r2SCAN+U run on cubic PuFeRa2O6 (Fm-3m, No. 225) finished: formation energy relative to the convex hull = 0.0 meV/atom, crystallographic density D_x = 9.38 g/cm3